Cu<sub>6</sub>MnRh<sub>2</sub> in C2/m | HISS | computed energy band gap: 0.0 eV
Ba2AsH in P4/nmm | r2SCANh | computed energy band gap: 1.5 eV
Al<sub>2</sub>AsGaP<sub>2</sub> in Imm2 | PBEsol0 | computed energy band gap: 2.7 eV
TlMg2OsO6 in P-1 | HSE06 | computed energy band gap: 1.3 eV